Simulation summary

We ran r2SCAN+rVV10 on CaSiC in Cmcm and found that its cell volume (12 atoms) is 183.6 Å³.